r²SCAN predicts that zinc aluminate (ZnAl2O4) (Cmcm, no. 63) has an average electron effective mass of 0.35 m0.
r2SCAN with HSE06 band edges gives Zn at the Li position in NaCl-type lithium hydride (in the growth limit that most favours this defect) (remark: further charges may be stable) a formation energy in the +1 charge state with the Fermi level at the valence band maximum of -0.99 eV and a formation energy in the -1 charge state with the Fermi level at the valence band maximum of 6.87 eV.
HSE gives L12 TiPd3 (Pm-3m) (+3% uniaxial strain along [111], other dimensions held) a wavenumber of the lowest-lying optical phonon at the Brillouin zone centre (negative if imaginary) of 87.64 1/cm.
r2SCAN+rVV10 predicts that I4/mcm Cr5B3(101) on Immm Na2PtO2(010) (remark: this method failed a lab check: work of separation) has a work of separation (WoS) of 2.84 J/m2.
r²SCAN predicts that Na2Sb(SO4)F3 (Cmce, no. 64) has a mean Bader effective charge QB of Na of 0.91 e, a mean Bader effective charge QB of Sb of 2.19 e, a mean Bader effective charge QB of S of 4.07 e, a mean Bader effective charge QB of O of -1.44 e and a mean Bader effective charge QB of F of -0.77 e.
r2SCAN+rVV10 predicts that SrCu2Sb2O4Se2 (I4/mmm, no. 139) has a free-carrier plasma energy without interband screening of 2.75 eV, a smallest principal Drude plasma energy ħω_p of 0.43 eV, a lowest plasmon excitation energy of 1.64 eV, an above-plasmon transparency window width of 0.00 eV, a solar-weighted absorptance of an optically thick sample of 70 % and a T_lum (film thickness 10 nm) of 84 %.
r²SCAN predicts that Ni2ZnAl (Fm-3m, no. 225) has a g(EF) of 0.50 per eV per atom.
r²SCAN predicts that Cd4ZnS4Se (R3m, no. 160) (biaxially strained by +3.6% in the (0001) plane, cell otherwise fixed) (remark: without LO-TO splitting) has a highest optical phonon frequency at Γ of 299 1/cm.
r2SCAN+rVV10 gives the (10-10) surface of zirconium(III) iodide (ZrI3) (P6_3/mcm, no. 193) (top layer I, then ZrI) a surface energy σ of 0.13 J/m2.
HSE predicts that RbKCO3 (C2/c, no. 15) has a calculated minimum direct band gap of 5.73 eV and a calculated band gap in the presence of spin-orbit coupling of 5.73 eV.
r²SCAN gives Y2P (Pnma, no. 62) a free-carrier plasma energy without interband screening of 2.25 eV, a lowest plasmon excitation energy of 15.20 eV, a solar-weighted absorptance of an optically thick sample of 55 %, a T_lum (film thickness 10 nm) of 42 %, a width of the energy range where the principal components of Re ε differ in sign of 0.00 eV and a ⟨ε2^inter⟩ (800–2500 nm) of 23.
r2SCAN+U gives MnSc2UO8 (Cmmm, no. 65) a distance to the convex hull of 64 meV/atom and a mass density of 5.94 g cm⁻³.
r²SCAN gives In7GaAl2P8Sb2 (Pm) an average volume per atom of 25.7 Å3/atom.
r2SCAN+rVV10 and r2SCAN gives NaSrP (P-62m, no. 189) a wavenumber of the most intense Raman band of 93 1/cm, a percentage share of the strongest Raman line in the spectrum's area of 31, a scattering efficiency of the strongest Raman line of 370 ×10⁻⁹ per cm per sr, a Raman scattering efficiency dS/dΩ summed over all modes of 1200 ×10⁻⁹ per cm per sr and a ⟨ε∞⟩ of 6.70.
r2SCAN+rVV10 predicts that Ba6As2PN (P2_1/c, no. 14) has an effective mass of electrons along the crystallographic b axis of 0.28 m0, an effective mass of electrons at an angle of 14° to the crystallographic a axis of 0.32 m0 and an electron effective mass me* at 14° from the (001) normal of 0.44 m0.
r²SCAN predicts that BaPd2In3 (Cmcm) has a reflectivity at 450 nm of 49 %, a reflectivity at 550 nm of 54 %, a reflectivity at 633 nm of 56 % and a reflectivity at 650 nm of 56 %.